Y2Zn3Si (yttrium zinc silicide) (Pmc21)
functional: r2SCAN meta-GGA
distance to the convex hull: 14 meV per atom
E_coh per atom: 3.46 eV atom⁻¹
N(EF): 0.27 per eV per atom
bare Sommerfeld coefficient: 3.84 mJ/(mol K²)
mass per unit volume: 5.71 g cm⁻³

Sc4MoSi3 (scandium molybdenum silicide) (I4/mcm)
functional: r2SCAN meta-GGA
distance to the convex hull: 15 meV per atom
E_coh per atom: 5.22 eV atom⁻¹
N(EF): 0.70 per eV per atom
bare Sommerfeld coefficient: 13.20 mJ/(mol K²)
mass per unit volume: 4.20 g cm⁻³